DFT results

[r2SCAN+rVV10] C5H9N2NaO6 (P-1): energy of formation = -0.6 eV per atom
[r2SCAN+U] Rb3UCl6 (P2_1/c, No. 14): net moment = 0.3 μB per atom
[r2SCAN meta-GGA] MnTi2S4 (C2/m, No. 12), at a pressure of 2 GPa: density of states within about 0.2 eV of the Fermi level = 0.345 states/eV per atom, spin polarisation near the Fermi level = -37.18 %, largest spin moment on one atom = 3.497 μB
[r2SCAN meta-GGA] Na6Ge2S7 (C2/c, No. 15): shear modulus = 13 GPa, Young's modulus = 34 GPa
[HSE06 hybrid DFT] BaSr2Cr2O8 (C2, No. 5): calculated band gap = 2.3 eV
[r2SCAN meta-GGA] BaSr2CaAu (P4/mmm, No. 123): mean Bader charge (Ba) = 0.41 e, mean Bader charge (Sr) = 0.96 e, mean Bader charge (Ca) = 0.57 e, mean Bader charge (Au) = -2.74 e
[r2SCAN meta-GGA] LaPt2B (P6_222, No. 180): percent change of axes for 1 percent of volume (a) = 0.24, percent change of axes for 1 percent of volume (c) = 0.52
[r2SCAN meta-GGA] TaPt3Zn2 (P4/mmm): volume = 15 Å³ per atom
[r2SCAN+rVV10] Fm-3m LaS(100)/R32 Ni3S2(10-11) interface: work of separation = 1.97 J/m², shortest distance across = 2.91 Å, contact potential = -2.57 eV
[HSE06 hybrid DFT] La4O4Se2S (Amm2), (100) surface, ending in half a plane of LaO over Se, from the bulk band edges: surface ionization energy = 5.1 eV
[r2SCAN+rVV10] La4AsSe3 (Cmmm, No. 65): electrons per atom (filled shells, La 5d) = 2.1, electrons per atom (filled shells, La 4f) = 0.2, band centre from the Fermi level (filled shells, La 4f) = -2.35 eV, electrons per atom (filled shells, As 4s) = 1.4, band centre from the Fermi level (filled shells, As 4s) = -10.73 eV, electrons per atom (filled shells, As 4p) = 3.7
[DFT (PBEsol)] Sr2Zn4GaSnGe2 (Amm2, No. 38): lowest optical phonon at the zone centre (negative if imaginary) = 24.88 cm⁻¹
[r2SCAN+rVV10] Bi3Se4Br (C2/m, No. 12): vibrational free energy (50 K) = 18 meV/atom, vibrational free energy (100 K) = 10 meV/atom, vibrational free energy (200 K) = -21 meV/atom, vibrational free energy (298 K) = -63 meV/atom, vibrational free energy (600 K) = -237 meV/atom, vibrational free energy (1000 K) = -527 meV/atom
[r2SCAN meta-GGA] LaOSe (Cmce, No. 64): bulk over shear modulus = 2.11, longitudinal sound speed = 4.81 km/s, transverse sound speed = 2.59 km/s, mean sound speed = 2.90 km/s, Debye temperature = 312 K, minimum lattice thermal conductivity = 0.73 W/(m K)
[r2SCAN+rVV10] LaRuGeO (P4/nmm, No. 129): calculated band gap = 0.0 eV
[r2SCAN and r2SCAN+rVV10] guanajuatite (Bi2Se3): highest polar longitudinal frequency = 193 cm-1